chalcopyrite AGS (#122)
functional: r2SCAN
hydrogenic donor binding energy: 32.0 meV
hydrogenic donor radius: 24.9 Å
static dielectric constant for point-charge screening: 9.0